Bi2Cu(SeO3)4 (P21/c) | r²SCAN | conduction-band density-of-states effective mass 8.7 m_e | conduction band effective density of states N$_{c}$ at 300 K 6.5e+20 cm⁻³ | energy separation to the next conduction band of the same spin 1.88 eV | hole effective mass 22 m_e | density of states effective mass of holes 11 m_e | effective density of states in the valence band at 300 K 9.6e+20 cm⁻³
C13H9IN2O6 (P-1) | r2SCAN+rVV10 | conduction-band density-of-states effective mass 11 m_e | conduction band effective density of states N$_{c}$ at 300 K 8.8e+20 cm⁻³ | CB1–CB2 separation 0.06 eV | hole effective mass 4.6 m_e | density of states effective mass of holes 6.9 m_e | effective density of states in the valence band at 300 K 4.5e+20 cm⁻³
Rb2CaThSe4 (P2/m) | r2SCAN+rVV10 | conduction-band density-of-states effective mass 0.98 m_e | conduction band effective density of states N$_{c}$ at 300 K 2.4e+19 cm⁻³ | CB1–CB2 separation 0.85 eV | hole effective mass 1.4 m_e | density of states effective mass of holes 1.9 m_e | effective density of states in the valence band at 300 K 6.6e+19 cm⁻³
Tl$_{2}$AgCrCl$_{6}$ (thallium silver chromium chloride) (C2/m) | r2SCAN+U+rVV10 | conduction-band density-of-states effective mass 1.7 m_e | conduction band effective density of states N$_{c}$ at 300 K 5.7e+19 cm⁻³ | energy separation to the next conduction band of the same spin 0.45 eV | hole effective mass 1.6 m_e | density of states effective mass of holes 3.4 m_e | effective density of states in the valence band at 300 K 1.6e+20 cm⁻³
CuSe$_{2}$O$_{5}$ (C2/c) | r2SCAN+rVV10 | conduction-band density-of-states effective mass 8.4 m_e | conduction band effective density of states N$_{c}$ at 300 K 6.1e+20 cm⁻³ | energy separation to the next conduction band of the same spin 0.00 eV | hole effective mass 4.6 m_e | density of states effective mass of holes 3.5 m_e | effective density of states in the valence band at 300 K 1.7e+20 cm⁻³
C$_{6}$H$_{10}$FNO$_{4}$ (P-1) | r2SCAN+rVV10 | conduction-band density-of-states effective mass 6.2 m_e | conduction band effective density of states N$_{c}$ at 300 K 3.9e+20 cm⁻³ | CB1–CB2 separation 0.09 eV | hole effective mass 17 m_e | density of states effective mass of holes 15 m_e | effective density of states in the valence band at 300 K 1.5e+21 cm⁻³
CaCrSi$_{2}$O$_{6}$ (Pbca) | r2SCAN+U | conduction-band density-of-states effective mass 4.9 m_e | conduction band effective density of states N$_{c}$ at 300 K 2.7e+20 cm⁻³ | energy separation to the next conduction band of the same spin 0.00 eV | hole effective mass 37 m_e | density of states effective mass of holes 12 m_e | effective density of states in the valence band at 300 K 1.1e+21 cm⁻³
Rb$_{2}$NpO$_{2}$Cl$_{4}$ (C2/m) | r2SCAN+rVV10 | conduction-band density-of-states effective mass 9.6 m_e | conduction band effective density of states N$_{c}$ at 300 K 7.4e+20 cm⁻³ | energy separation to the next conduction band of the same spin 0.02 eV | energy separation to the opposite-spin conduction band minimum 0.47 eV | density of states effective mass of holes 26 m_e | effective density of states in the valence band at 300 K 3.3e+21 cm⁻³
Ni$_{3}$TiSb$_{2}$(PO$_{4}$)$_{6}$ (R3) | r2SCAN+U | conduction-band density-of-states effective mass 1.3 m_e | conduction band effective density of states N$_{c}$ at 300 K 3.6e+19 cm⁻³ | energy separation to the next conduction band of the same spin 1.33 eV | energy separation to the opposite-spin conduction band minimum 0.04 eV | hole effective mass 14 m_e | density of states effective mass of holes 12 m_e
FrPuO4 (P4/mmm) | r²SCAN | conduction-band density-of-states effective mass 3.8 m_e | conduction band effective density of states N$_{c}$ at 300 K 1.8e+20 cm⁻³ | energy separation to the next conduction band of the same spin 0.14 eV | hole effective mass 2.7 m_e | density of states effective mass of holes 2.8 m_e | effective density of states in the valence band at 300 K 1.2e+20 cm⁻³
Zn$_{2}$MnSbO$_{6}$ (P1) | r2SCAN+U | conduction-band density-of-states effective mass 5.4 m_e | conduction band effective density of states N$_{c}$ at 300 K 3.2e+20 cm⁻³ | energy separation to the next conduction band of the same spin 1.57 eV | hole effective mass 7.0 m_e | density of states effective mass of holes 10 m_e | effective density of states in the valence band at 300 K 8.2e+20 cm⁻³
CsBiCrCl$_{6}$ (cesium bismuth chromium chloride) (C2) | r2SCAN+U+rVV10 | conduction-band density-of-states effective mass 3.8 m_e | conduction band effective density of states N$_{c}$ at 300 K 1.9e+20 cm⁻³ | energy separation to the next conduction band of the same spin 0.91 eV | energy separation to the opposite-spin conduction band minimum 0.94 eV | hole effective mass 27 m_e | density of states effective mass of holes 9.9 m_e
K3RbSn2Zn2 (#6) | r²SCAN | conduction-band density-of-states effective mass 1.2 m_e | conduction band effective density of states N$_{c}$ at 300 K 3.1e+19 cm⁻³ | CB1–CB2 separation 0.56 eV | hole effective mass 1.1 m_e | density of states effective mass of holes 1.2 m_e | effective density of states in the valence band at 300 K 3.5e+19 cm⁻³
NaMgAsO$_{4}$ (I-4) | r²SCAN | conduction-band density-of-states effective mass 0.49 m_e | conduction band effective density of states N$_{c}$ at 300 K 8.5e+18 cm⁻³ | CB1–CB2 separation 4.23 eV | hole effective mass 13 m_e | density of states effective mass of holes 31 m_e | effective density of states in the valence band at 300 K 4.3e+21 cm⁻³
AgAuF$_{5}$ (silver gold fluoride) (P-1) | r²SCAN | conduction-band density-of-states effective mass 6.1 m_e | conduction band effective density of states N$_{c}$ at 300 K 3.8e+20 cm⁻³ | energy separation to the next conduction band of the same spin 1.60 eV | hole effective mass 1.3 m_e | density of states effective mass of holes 3.9 m_e | effective density of states in the valence band at 300 K 1.9e+20 cm⁻³
KIrAsO$_{6}$ (P312) | r²SCAN | conduction-band density-of-states effective mass 2.3 m_e | conduction band effective density of states N$_{c}$ at 300 K 8.6e+19 cm⁻³ | energy separation to the next conduction band of the same spin 0.56 eV | hole effective mass 7.9 m_e | density of states effective mass of holes 10 m_e | effective density of states in the valence band at 300 K 8.3e+20 cm⁻³
CsNa$_{2}$NpF$_{6}$ (cesium sodium neptunium fluoride) (R3) | r²SCAN | conduction-band density-of-states effective mass 17 m_e | conduction band effective density of states N$_{c}$ at 300 K 1.8e+21 cm⁻³ | energy separation to the next conduction band of the same spin 0.16 eV | energy separation to the opposite-spin conduction band minimum 0.18 eV | density of states effective mass of holes 14 m_e | effective density of states in the valence band at 300 K 1.3e+21 cm⁻³
hexagonal TlNiF$_{3}$ | r2SCAN+U | conduction-band density-of-states effective mass 2.3 m_e | conduction band effective density of states N$_{c}$ at 300 K 8.9e+19 cm⁻³ | energy separation to the next conduction band of the same spin 0.00 eV | energy separation to the opposite-spin conduction band minimum 0.04 eV | hole effective mass 3.8 m_e | density of states effective mass of holes 8.5 m_e
Cu$_{2}$ZrBr$_{6}$ (copper zirconium bromide) (R-3) | r2SCAN+rVV10 | conduction-band density-of-states effective mass 6.5 m_e | conduction band effective density of states N$_{c}$ at 300 K 4.1e+20 cm⁻³ | CB1–CB2 separation 0.14 eV | hole effective mass 2.4 m_e | density of states effective mass of holes 6.4 m_e | effective density of states in the valence band at 300 K 4.1e+20 cm⁻³
FrSeH (I4/m) | r2SCAN+rVV10 | conduction-band density-of-states effective mass 0.26 m_e | conduction band effective density of states N$_{c}$ at 300 K 3.2e+18 cm⁻³ | CB1–CB2 separation 0.14 eV | hole effective mass 1.5 m_e | density of states effective mass of holes 2.2 m_e | effective density of states in the valence band at 300 K 8.3e+19 cm⁻³
Ba$_{2}$TiVS$_{6}$ (barium titanium vanadium sulfide) (P-3m1) | r²SCAN | conduction-band density-of-states effective mass 3.7 m_e | conduction band effective density of states N$_{c}$ at 300 K 1.8e+20 cm⁻³ | energy separation to the next conduction band of the same spin 0.09 eV | hole effective mass 1.2 m_e | density of states effective mass of holes 2.3 m_e | effective density of states in the valence band at 300 K 8.6e+19 cm⁻³
VBr$_{2}$ (vanadium bromide) (R-3m) | r2SCAN+U+rVV10 | conduction-band density-of-states effective mass 5.7 m_e | conduction band effective density of states N$_{c}$ at 300 K 3.4e+20 cm⁻³ | energy separation to the next conduction band of the same spin 0.00 eV | hole effective mass 5.0 m_e | density of states effective mass of holes 6.4 m_e | effective density of states in the valence band at 300 K 4e+20 cm⁻³
C$_{5}$HF$_{4}$N (Pnma) | r2SCAN+rVV10 | conduction-band density-of-states effective mass 3.0 m_e | conduction band effective density of states N$_{c}$ at 300 K 1.3e+20 cm⁻³ | CB1–CB2 separation 0.00 eV | hole effective mass 20 m_e | density of states effective mass of holes 15 m_e | effective density of states in the valence band at 300 K 1.4e+21 cm⁻³
C$_{28}$H$_{46}$Ni (P-1) | r2SCAN+rVV10 | conduction-band density-of-states effective mass 9.5 m_e | conduction band effective density of states N$_{c}$ at 300 K 7.3e+20 cm⁻³ | energy separation to the next conduction band of the same spin 0.00 eV | energy separation to the opposite-spin conduction band minimum 1.56 eV | hole effective mass 14 m_e | density of states effective mass of holes 6.4 m_e